Calculated properties

Q: What does AM05 give for Br1 F3 Na2 Pd1 in Amm2, no. 38?
A: The unit-cell volume (14 atoms) is 236.2 Å³.

Task: estimate the GAM result for ScPdCoIn in F-43m.
Answer: unit-cell volume (Z = 4) 275.3 Å³ and volume per atom 17.20 Å³